Calculated properties

When InGaPAs in Pmm2 is calculated with rVV10, the volume of the unit cell (4 atoms) is 101.8 Å³ and the volume per atom is 25.44 Å³.

When tantalum osmium antimonide (TaOsSb₃) in P4̄c2 is calculated with r2SCAN, the unit cell volume (Z = 4) is 425.0 Å³.

When CaCd₉Co₂ intermetallic in P6/mmm is calculated with PBE, the volume of the conventional unit cell (12 atoms) is 241.7 Å³.

When Cu₄Hg₂PbGeS₆Se₂ in Cm is calculated with PBEsol, the unit cell volume (Z = 2) is 683.7 Å³.

We ran r2SCAN+rVV10 on fülöppite Pb₃Sb₈S₁₅ and found that its unit cell volume (104 atoms) is 2698 Å³.

We ran MACE-MPA-0 (machine-learned potential) on Ti2ZrMoGe4 in C2/m and found that its unit cell volume is 282.6 Å³, its number of atoms in the cell is 16 and its volume per atom is 17.66 Å³.

We ran r2SCAN on CsRbInGaO₄ in I4̄ and found that its unit cell volume is 299.0 Å³, its number of formula units Z is 2 and its volume per atom is 18.69 Å³.

When zinc tin sulfide (ZnSnS₂) in C2/m is calculated with HSEsol, the volume of the unit cell (16 atoms) is 320.9 Å³ and the volume per atom is 20.06 Å³.

We ran PET-OMat-S (machine-learned potential) on wurtzite silicon carbide and found that its unit-cell volume is 42.01 Å³ and its number of atoms in the cell is 4.

We ran PBEsol on Fr₂NaScBr₂Cl₄ in I4/mmm and found that its volume of the unit cell (Z = 2) is 610.6 Å³.

When cesium thulium copper selenide (CsTm₂Cu₃Se₅) in Cmcm is calculated with r2SCAN, the unit cell volume is 1022 Å³, the number of atoms in the cell is 44 and the volume per atom is 23.23 Å³.

We ran PET-MAD-S 1.6 (machine-learned potential) on Cd3HgSeTe3 in Amm2 and found that its cell volume is 443.0 Å³ and its number of formula units Z is 2.

When GaSbP₂ in P4̄m2 is calculated with PET-OMAD-S (machine-learned potential), the cell volume V is 95.82 Å³, the number of atoms in the cell is 4 and the volume per atom is 23.95 Å³.

When Ho₄FeGa₁₂ intermetallic in Im3̄m is calculated with r2SCAN, the conventional cell volume (34 atoms) is 614.4 Å³.

When Sc5GaTe4 in I4/m is calculated with r2SCAN, the volume of the unit cell (20 atoms) is 496.1 Å³.

When AgCu₇ intermetallic in Fm3̄m is calculated with PBEsol, the unit-cell volume is 384.4 Å³ and the number of formula units Z is 4.